A15 Mo3Ge / PET-OMAD-S (machine-learned potential) / volume of the conventional unit cell 118.0 Å³ / number of atoms in the cell 8
Ir3Ge7 in Im-3m / r2SCAN / conventional cell volume 659.6 Å³ / number of atoms in the cell 40 / volume per atom 16.49 Å³
wurtzite InN in P63mc / PBEsol / volume of the unit cell 62.12 Å³ / number of atoms in the cell 4 / volume per atom 15.53 Å³
double perovskite NbScBa2O6 / PET-OMat-S (machine-learned potential) / unit cell volume (40 atoms) 578.7 Å³
urea phase I (CH4N2O) / HSE06+D3 / volume of the unit cell (16 atoms) 142.0 Å³
ThIF3 in P-6m2 / r2SCAN / conventional cell volume (Z = 1) 108.3 Å³
SrCo2Ge2 in I4/mmm / r2SCAN / unit cell volume (Z = 2) 179.2 Å³
AlCu4Ti in P3m1 / r2SCAN / volume of the conventional unit cell (6 atoms) 76.44 Å³ / volume per atom 12.74 Å³
TlNa4 in I4/m / r2SCAN / volume of the unit cell 303.6 Å³ / number of formula units Z 2
Nb9O in Im-3m / r2SCAN / cell volume V (Z = 6) 1016 Å³
CeBi8Fe7B16O48 in P-1 / r2SCAN+U / unit cell volume 888.0 Å³ / number of atoms in the cell 80 / volume per atom 11.10 Å³
Ru3Ti in Immm / PBE / unit cell volume 114.6 Å³ / number of atoms in the cell 8